Simulation summary

At the perturbation theory for phonon-assisted absorption (PBEsol, moved to HSE06's band edges) level, ordered Ge0.25Si0.75 [R3m] shows a phonon-assisted optical absorption coefficient just above the band gap of 63.7 per cm and a 10 K absorption coefficient for phonon-assisted transitions at hν − Eg = 0.2 eV of 27.1 per cm.